DFT results

DFT (LDA) predicts that Sn2PbTe2Se (C2) (remark: doubtful: it includes the strain energy of another functional's geometry) has a mixing energy relative to PbSn2Te3 and PbSn2Se3 in the Immm structure of 13.75 meV per atom.